First-principles data

| formula | symmetry | theory | magnetic moment per atom [μ_B/atom] |
|---|---|---|---|
| Np₂HgI₆ | P3̄1m | r²SCAN+rVV10 | 0.0 |